Compound; Symmetry; Theory; Result
Tl3PdF6; I4/m; DFT (r2SCAN); energy separation to the next valence band of the same spin 1.23 eV
Ba2MgSn; Fm-3m; DFT (r2SCAN); V/N 39.0 Å3/atom